orthorhombic silver orthothioantimonite in P2$_{1}$2$_{1}$2$_{1}$ by r2SCAN → calculated density 5.41 g/cm3, formation energy with respect to competing phases 15 meV atom⁻¹, atomization energy per atom 3.06 eV atom⁻¹; vs lab value: Ag3SbS3 (pyrargyrite, R3c): density 5.85 g/cm³ (pure mineral)
rhombohedral KSb$_{5}$O$_{12}$ in R3m by r2SCAN → calculated density 5.05 g/cm3, formation energy with respect to competing phases 43 meV atom⁻¹, atomization energy per atom 4.15 eV atom⁻¹
orthorhombic Sc$_{6}$FeCu$_{5}$ in Immm by r2SCAN → calculated density 5.31 g/cm3
CaMo in P21/m by r2SCAN → calculated density 3.86 g/cm3, formation energy with respect to competing phases 68 meV atom⁻¹, atomization energy per atom 3.79 eV atom⁻¹, total DOS at the Fermi energy 0.51 per eV per atom
Sb$_{25}$Si$_{6}$Te$_{69}$ glass by r²SCAN+rVV10 (remark: a learned potential made the glass) → mass density (ρ) 5.618 g/cm3, Young modulus 20.529 GPa, mean coordination number 2.603, average bond distance 2.830 angstrom, ΔE$_{form}$ 0.016 eV atom⁻¹
tetragonal Y$_{5}$GeSi$_{2}$ in I4/mcm by r2SCAN → calculated density 4.86 g/cm3, formation energy with respect to competing phases 59 meV atom⁻¹, atomization energy per atom 5.00 eV atom⁻¹, total DOS at the Fermi energy 0.95 per eV per atom
tetragonal KTa$_{50}$Te$_{10}$ in I4/m by r2SCAN → calculated density 13.14 g/cm3, formation energy with respect to competing phases 33 meV atom⁻¹, atomization energy per atom 7.04 eV atom⁻¹, total DOS at the Fermi energy 0.80 per eV per atom
rhombohedral vanadium(III) nitride in R3m by r2SCAN → calculated density 6.30 g/cm3, formation energy with respect to competing phases 35 meV atom⁻¹, atomization energy per atom 6.04 eV atom⁻¹, total DOS at the Fermi energy 0.11 per eV per atom; vs lab value: VN (Fm-3m): density 6.1 g/cm³ (300 K), cohesive energy 293 kcal/mol
minrecordite (CaZn(CO$_{3}$)$_{2}$) by r2SCAN → calculated density 3.50 g/cm3, formation energy with respect to competing phases 1 meV atom⁻¹, atomization energy per atom 5.59 eV atom⁻¹; vs lab value: density 3.44 g/cm³ (minrecordite)
orthorhombic Gd$_{11}$LuAl$_{20}$O$_{48}$ in F222 by r2SCAN → calculated density 6.04 g/cm3, formation energy with respect to competing phases 1 meV atom⁻¹, atomization energy per atom 6.73 eV atom⁻¹
Ba2CaRuSb3 in P-1 by r2SCAN → calculated density 5.56 g/cm3, formation energy with respect to competing phases 118 meV atom⁻¹, atomization energy per atom 3.78 eV atom⁻¹, total DOS at the Fermi energy 0.37 per eV per atom
rhombohedral Ag$_{2}$Hg$_{4}$Ni$_{3}$F$_{30}$ in R$\bar{3}$ by r²SCAN+rVV10 → calculated density 5.94 g/cm3, formation energy with respect to competing phases 10 meV atom⁻¹, atomization energy per atom 2.74 eV atom⁻¹
cubic Cu$_{6}$Ge$_{4}$Si$_{6}$P$_{12}$S in I$\bar{4}$3m by r²SCAN+rVV10 → calculated density 4.05 g/cm3, atomization energy per atom 4.19 eV atom⁻¹
orthorhombic V$_{2}$Mn$_{5}$Co$_{2}$Al$_{3}$ in Immm by r2SCAN → calculated density 6.25 g/cm3, formation energy with respect to competing phases 40 meV atom⁻¹, atomization energy per atom 4.14 eV atom⁻¹, total DOS at the Fermi energy 0.43 per eV per atom
rhombohedral HgBe$_{4}$TeSe$_{3}$ in R3m by r2SCAN → calculated density 5.48 g/cm3, formation energy with respect to competing phases 77 meV atom⁻¹, atomization energy per atom 3.49 eV atom⁻¹
monoclinic Zr$_{2}$SeS$_{2}$ in C2/m by PBEsol → calculated density 5.26 g/cm3, formation energy with respect to competing phases 8 meV atom⁻¹, total DOS at the Fermi energy 0.43 per eV per atom
La8Co4Au in C2/m by r2SCAN → calculated density 6.74 g/cm3
tetragonal Cu$_{2}$MgSnTe$_{4}$ in I$\bar{4}$2m by optB86b-vdW → calculated density 5.37 g/cm3, formation energy with respect to competing phases 46 meV atom⁻¹
trigonal Nb$_{3}$TeCl$_{7}$ in P3m1 by r²SCAN+D3(BJ) → calculated density 4.024 g/cm3, mean NN distance 2.497 angstrom, unit-cell parameter a 6.876 angstrom, lattice parameter c 6.596 angstrom, mean first-shell distance ⟨R⟩ for the Cl site 2.514 angstrom
monoclinic CaSn$_{7}$(SCN)$_{8}$F$_{8}$ in Cm by r²SCAN+rVV10 → calculated density 3.24 g/cm3, formation energy with respect to competing phases 270 meV atom⁻¹, atomization energy per atom 4.72 eV atom⁻¹
cubic Ba$_{4}$CrSn$_{3}$O$_{12}$ in Im$\bar{3}$m by r²SCAN+U → calculated density 7.02 g/cm3
K7CuO4 in Imm2 by r2SCAN → calculated density 2.438 g/cm3, mean NN distance 2.366 angstrom, unit-cell parameter a 7.893 angstrom, lattice parameter b 8.752 angstrom, lattice parameter c 7.913 angstrom, ⟨d⟩ from the Cu site to its 3 NNs 2.053 angstrom
Sr2Mg3Se5 in C2/m by r²SCAN+rVV10 → calculated density 4.40 g/cm3, formation energy with respect to competing phases 70 meV atom⁻¹, atomization energy per atom 4.05 eV atom⁻¹
tetragonal bismuth(III) oxybromide by r²SCAN+D4 → calculated density 7.97 g/cm3, formation energy with respect to competing phases -79 meV atom⁻¹; vs lab value: density 8.082 g/cm³ (tetragonal, 288 K)